First-principles data

LaAcBiN in P4/nmm | r²SCAN+rVV10 | average Bader charge of La: 1.75 e | average Bader charge of Ac: 1.77 e | average Bader charge of Bi: -1.70 e | average Bader charge of N: -1.82 e
phase II CsNO3 | r2SCAN | E_hull: 0.0 meV per atom | cohesive energy Ec: 3.87 eV/atom | crystal density: 3.69 g/cm^3; vs experiment: density 3.68 g/cm³ (hexagonal)
In3AsSe6 in P-1, substitutional Sn impurity at the As site | r²SCAN+rVV10 with HSE06 band edges | E(0/+1) - E_VBM: 0.77 eV | donor ionization energy (0/+1): 0.64 eV | acceptor ionization energy (-1/0): 0.78 eV | E_CBM - E(-1/0): 0.63 eV
Ca5Ir3O12 in P-62m, iridium 4f core state, reference: iridium, in space group 225 | r2SCAN | BE relative to EF: 61.14 eV | core-level binding energy shift: 0.34 eV | core-level shift in the initial-state approximation: 0.87 eV | relaxation contribution to the binding energy shift: -0.53 eV
Y3MgO in Pm-3m | r2SCAN | wavelength at the reflectance minimum: 410 nm | reflectance at the dip minimum: 47 %
Ba2IrH5 in I4mm | PBEsol | min. optical phonon freq. at Γ (imag. as negative): 85.78 cm-1
Si29Ca11.3O40.6N19.1 glass | r²SCAN+rVV10 (remark: a learned potential made the glass) | κ_min (Cahill-Pohl, 300 K): 1.2 W/m-K | Cahill-Pohl minimum thermal conductivity at high temperature: 1.4 W/m-K | speed of sound (longitudinal): 6.67 km/s | shear wave speed: 3.85 km/s
Cu2Sb2Se5, neutral missing Sb atom in a sheet, periodic cell with 36 atoms | vdW-DF | density of states within about 0.4 eV of the Fermi energy: 0.467 states/eV per atom
BaZn2Si2O7 in Cmcm, missing Si atom | r²SCAN with HSE06 band edges | number of unpaired spins in charge state +2: 0.00 | number of unpaired spins in charge state +1: 1 | number of unpaired spins in charge state 0: 0.00 | number of unpaired spins in charge state -1: 1 | number of unpaired spins in charge state -2: 0.00 | number of unpaired spins in charge state -4: 0.00
LiMgGa4 in P-6m2 | r2SCAN | nearest-neighbour spacing d(Ga–Ga): 2.55 angstrom | shortest Li–Ga distance: 2.77 angstrom | shortest Mg–Ga distance: 2.81 angstrom
BaMgSi in Pnma, at a temperature of 600 K | r2SCAN | lattice thermal conductivity along the a axis within a single 100 nm grain: 0.95 W/m-K | phonon thermal conductivity in the b direction inside one 100 nm grain: 1.2 W/m-K | intragrain lattice thermal conductivity along c for a grain size of 100 nm: 0.74 W/m-K
KGaS2 in C2 | PBEsol (remark: doubtful) | mh* (harmonic average over directions): 1.058 m0